DFT results

r²SCAN gives a (001) slab of C49 TiGe2 (a half-occupied layer of TiGe2 termination above TiGe2) a tensile surface stress averaged over directions of 2.4 N/m. r²SCAN predicts that a (100) slab of orthorhombic WFeB [Pnma] (B termination above Fe) has a tensile surface stress averaged over directions of 4.6 N/m. r²SCAN predicts that a (11-2) slab of monoclinic Y6P2Se3S [C2/m] (Y6P2Se3S termination above Y6P2Se3S) has a tensile surface stress averaged over directions of 1.4 N/m. r²SCAN gives a (210) slab of orthorhombic Ta2Si [Pnma] (Si termination above Ta) a tensile surface stress averaged over directions of 2.9 N/m. r²SCAN gives a (10-11) slab of rhombohedral GaAlO2 [R-3m] (a half-occupied layer of Ga termination above O) a tensile surface stress averaged over directions of 1.0 N/m. r²SCAN predicts that a (10-10) slab of Zr2SnC MAX phase (Sn (out of Zr2Sn) termination above 2 Zr (out of Zr2Sn) and 2 C) has a tensile surface stress averaged over directions of 1.6 N/m. r²SCAN gives a (100) slab of orthorhombic Ho3Ag4Sn4 [Immm] (Ho3Ag4Sn4 termination above Ho3Ag4Sn4) a tensile surface stress averaged over directions of 1.2 N/m. r2SCAN+rVV10 predicts that the (101) surface of Sc4Te4Se [C2/m] (ending in Sc4Te4Se over Sc4Te4Se) has a tensile surface stress averaged over directions of 1.0 N/m. r²SCAN predicts that a (100) slab of orthorhombic CuS (CuS termination above CuS) has a tensile surface stress averaged over directions of 0.1 N/m. r²SCAN gives a (001) slab of monoclinic K2(OH)Br [P2_1/m] (K termination above Br) a tensile surface stress averaged over directions of 0.2 N/m. r²SCAN predicts that a (11-20) slab of hexagonal UFe3B2 [P6/mmm] (a half-occupied layer of Fe termination above UFeB2) has a tensile surface stress averaged over directions of 1.2 N/m. r2SCAN+U gives the (0001) surface of MnPdTeO6 [P-31c] (ending in half a plane of Mn over 3 O) a tensile surface stress averaged over directions of -2.3 N/m. r2SCAN+rVV10 predicts that a (110) slab of tetragonal AgHg2AlTe4 [I-42m] (a half-occupied layer of Hg termination above Te) has a tensile surface stress averaged over directions of 0.3 N/m. r²SCAN gives a (001) slab of orthorhombic Zr2ZnN [Cmcm] (Zr2ZnN termination above Zr2ZnN) a tensile surface stress averaged over directions of 2.1 N/m. r²SCAN gives a (10-11) slab of hexagonal Y10RhAl3 [P6_3/mmc] (a half-occupied layer of Y termination above Y and 2 Al) a tensile surface stress averaged over directions of 1.3 N/m. r²SCAN gives the (010) surface of Sr2SnMoO6 [P21/c] (ending in half a plane of O over half a plane of O and Sr2SnMoO2) a tensile surface stress averaged over directions of 0.0 N/m.